First-principles data

1. AlN (Pbam): a learned potential, harmonic, on a structure that the potential relaxed and DFT didn't ratio of the lowest phonon gap's upper edge to its lower (1 if there is no gap) by a learned potential 1, zero-point energy by a learned potential 99.6 meV per atom, vibrational entropy at 298 K by a learned potential 19.6 J/(mol K) [lab value: AlN (hexagonal, P63mc): standard entropy 20 J/(mol K) (298.15 K)]